YZnGa2 (P4/mmm), neutral Zn-on-Y antisite (Zn_{Y}), 32-atom simulation cell by r2SCAN meta-GGA → density of states within about 0.4 eV of the Fermi energy 0.368 states/eV per atom
ZnMoSe4 (P2/c) by OFR2 → density of states within about 0.4 eV of the Fermi energy 0.457 states/eV per atom